CaGa3(BO3)4 [#155] / r2SCAN meta-GGA / states at the Fermi level: 0.20 per eV per atom
C18H10S2 [P21/c] / r2SCAN+rVV10 shifted to the HSE06 gap / calculated onset above band gap: 0.00 eV / direct absorption at 589 nm: 0.00 per μm / efficiency of an ideal solar cell 0.5 μm thick by direct absorption: 9.4 %
rutile GeO2, N–H defect pair (N_O–H_i) / HSE06 hybrid DFT / metastable transition level above valence band (+2/+1): 0.14 eV / metastable transition level below conduction band (+2/+1): 3.60 eV
HfRh6Sb [P4/mmm] / r2SCAN meta-GGA / width of hyperbolic range: 0.00 eV / mean interband ε2 from 800 to 2500 nm: 44
Ni8Pt [#139] / r2SCAN meta-GGA / density: 11.02 g/cm³ / energy above competing phases: 8 meV/atom / cohesive energy: 4.78 eV/atom / states at Fermi level: 1.18 per eV per atom
Tl2CuCrS4 [Fddd] / r2SCAN meta-GGA / volume: 24.2 Å³/atom
MnIr7 [#225] / r2SCAN meta-GGA / shear modulus: 207 GPa / Young's modulus: 514 GPa / Poisson ratio: 0.24 / density: 20.6 g/cm³ / hydrostatic bulk modulus: 333 GPa / universal anisotropy index: 0.23
tetragonal Mo5Si3 [I4/mcm], spin-orbit: if heavy / linear response in r2SCAN / electron-phonon coupling λ: 0.48
GaSb [#216], diffusion of interstitial Hf, zinc-blende, +1 charge state, unpaired electrons: 3 / HSE06 hybrid DFT (remark: If the spin changes on the way, to 1 unpaired electrons, the barrier in r2SCAN could be as low as 1.19 eV) / migration barrier (in all three dimensions): 1.68 eV
YCrSbO6 [#163] / r2SCAN+U / volume: 12.2 Å³/atom
Cmcm Pd3Te2(010) on Fd-3m Mg2GeO4(110) / r2SCAN+rVV10 / shortest distance across: 2.05 Å
Cs2MgPbSe4 [#121] / MS-B86bl / calculated band gap: 1.52 eV
ZnSnSbP [Cc] / r2SCAN meta-GGA / density: 5.24 g/cm³ / energy above competing phases: 27 meV/atom / cohesive energy: 2.83 eV/atom
Sc9Al3O2 [#164] / r2SCAN meta-GGA / magnetisation: 0.17 T / spin polarisation at Fermi level: 13 %
CaBi4O9 [P2/c] / r2SCAN+rVV10 / largest acousto-optic figure of merit for longitudinal sound: 10.72 10⁻¹⁵ s³/kg / largest Brillouin figure n⁷p²/ρv: 434.2 10⁻⁹ m² s/kg / change of the mean refractive index with pressure: 2.87 10⁻³ per GPa / largest stress-optic coefficient: 8.00 per TPa
Fe2AlSb [#164] / r2SCAN+rVV10 (remark: the magnetic order is undecided) / largest atomic moment: 2.74 μB / magnetisation: 0.83 T / size of the spin polarisation at Fermi level: 44 % / lead of parallel spins over the best other order: 0.0 meV per magnetic atom